First-principles data

monoclinic InBa2SbP (P21/m) was studied in r2SCAN+rVV10 (remark: has imaginary modes), where its lowest phonon frequency ω_min (imaginary shown as negative) equals -59 cm^-1 and its frequency of the highest phonon mode equals 328 cm^-1.
Within DFT-HSE06, Y4Al2O9 (P21/c) is found to have a calculated energy gap of 6.04 eV.
Within DFT-r2SCAN, LaYS2 (R-3m) is found to have a luminous transmittance of a 10 nm thick film of 72 %, a hyperbolic bandwidth of 0.00 eV and a mean interband ε″ (800–2500 nm) of 7.0.
triclinic titanium azide trichloride (P-1) was studied in r2SCAN+rVV10, where its per-atom electron population of the occupied Ti(3d) states equals 2.2, its titanium 3d band centre (filled states only, valence band top at zero) equals -2.35 eV, its per-atom electron population of the occupied N(2p) states equals 3.1, its nitrogen 2p band centre (filled states only, valence band top at zero) equals -4.47 eV, its per-atom electron population of the occupied Cl(3p) states equals 5.3 and its chlorine 3p band centre (filled states only, valence band top at zero) equals -1.75 eV.
Within DFT-r2SCAN, orthorhombic Cu3Ca2O5 (Cmmm) is found to have an average volume per atom of 11.8 Å^3/atom.
tetragonal Ga2BaSb (P4mm) was studied in DFT-PBEsol, where its single-crystal elastic constant C13 equals 28.43 GPa, its single-crystal elastic constant C33 equals 61.40 GPa, its single-crystal elastic constant C44 equals 24.16 GPa, its direction-averaged Drude plasma frequency equals 3.020 eV, its bare in-plane plasma frequency ω_p,ab equals 3.620 eV and its unscreened plasma frequency along c equals 1.073 eV.
Within DFT-r2SCAN, tetragonal Ga2CuIr2FeHf2 (P-4m2) is found to have an elastic stiffness constant C11 of 266 GPa, an elastic stiffness constant C12 of 110 GPa, an elastic stiffness constant C13 of 165 GPa, an elastic stiffness constant C33 of 210 GPa, an elastic stiffness constant C44 of 74.4 GPa and an elastic stiffness constant C66 of 28.2 GPa.
monoclinic AlPt6Ni2 (C2/m) was studied in DFT-r2SCAN, where its product of resistivity and electron mean free path along the least favourable axis equals 16.4 ×10⁻¹⁶ Ω m² and its current spin polarization equals 26 %.
Within r2SCAN+rVV10, triclinic SnGeSiS6 (P-1) is found to have a ΔH_f of -0.55 eV/atom.
orthorhombic dysprosium manganite was studied in r2SCAN+U shifted to the HSE06 gap, where its static refractive index n(0) equals 2.23, its electronic part of the relative permittivity (ε_el) equals 4.99, its RI at 589 nm equals 2.38, its static electronic birefringence equals 0.131, its birefringence Δn at 589 nm equals 0.216 and its optical absorption edge at 1 μm⁻¹ (direct transitions only) equals 2.69 eV.
rhombohedral IrGaSe3 (R3m) was studied in r2SCAN+rVV10, where its shear modulus equals 32 GPa and its E equals 79 GPa.
monoclinic C12H10HgSe2 (P21/c) was studied in r2SCAN+rVV10, where its splitting of the top two valence bands equals 0.00 eV.
Within DFT (LDA), SrLi2Al3 (P6/mmm) is found to have a softest optical mode frequency at q = 0 (negative if unstable) of 114.6 cm^-1.
N substituting for S in orthorhombic CuLa3O2S3 (Pnma) (site 4c at 0.09 0.25 0.43) was studied in r2SCAN with HSE06 band edges, where its unpaired electron count at charge 0 equals 1 and its unpaired electron count at charge -1 equals 0.00.
Y4ZrTiZn6 (C2/m) was studied in DFT-PBEsol, where its softest optical mode frequency at q = 0 (negative if unstable) equals 54.26 cm^-1.
O substituting for P in monoclinic AgGeSiP3 (Cm) (site 2a at 0.5 0 0.29, in the growth that favours it most) was studied in r2SCAN with HSE06 band edges, where its ΔE_f(q = -1) with the Fermi energy at the VBM equals 1.69 eV.
cubic dipotassium disulfide (Fm-3m) was studied in DFT-PBEsol, where its average volume per atom equals 31.5 Å^3/atom.
orthorhombic RuPaNi2O8 (Cmmm) was studied in r2SCAN+U, where its calculated band gap with SOC equals 0.00 eV.
tetragonal NbSi2C3 (I-4m2) was studied in DFT-PBEsol, where its single-crystal elastic constant C33 equals 318.9 GPa, its single-crystal elastic constant C44 equals 79.17 GPa, its direction-averaged Drude plasma frequency equals 3.326 eV, its bare in-plane plasma frequency ω_p,ab equals 3.753 eV, its unscreened plasma frequency along c equals 2.241 eV and its direction-averaged ρλ equals 15.19 10⁻¹⁶ Ω m².
Within B1WC, cubic WScBaNaO6 (F-43m) is found to have a calculated energy gap of 3.59 eV.
Within DFT-r2SCAN, tetragonal Ga3CoTi4 (P4/mmm) is found to have a density of states N(E) averaged over approximately E_F ± 0.2 eV of 0.784 states/eV per atom, a modulus of rigidity (Hill average) of 61.31 GPa, an E_Hill of 160.2 GPa, a single-crystal elastic constant C11 of 227.7 GPa, a single-crystal elastic constant C12 of 82.20 GPa and a single-crystal elastic constant C13 of 104.0 GPa.
triclinic In2ZnS2Se2 (P1) (at 4 GPa) was studied in DFT-HSE06, where its softest optical mode frequency at q = 0 (negative if unstable) equals 74.13 cm^-1.
Within r2SCAN+U+rVV10, orthorhombic CuRb2ICl3 (Aea2) is found to have a mean combined spin moment of each Cu atom and the polarization it induces of 1 Bohr magnetons.
Mobile electrons in tetragonal HgCuAgGeS4 (I-4) was studied in HSE06+SOC, where its Seebeck coefficient at 900 K and a carrier concentration of 1e+18 cm⁻³ equals -400 μV/K, its Seebeck coefficient at 900 K and a carrier concentration of 1e+19 cm⁻³ equals -215 μV/K and its Seebeck coefficient at 900 K and a carrier concentration of 1e+20 cm⁻³ equals -87 μV/K.